Computed values

Task: estimate the DFT-r2SCAN result for Au3Ca2 (space group P4/mbm).
Answer: interband part of Im ε(ω) at a photon energy of 3 eV 5.0 and interband part of Im ε(ω) at a photon energy of 5 eV 5.2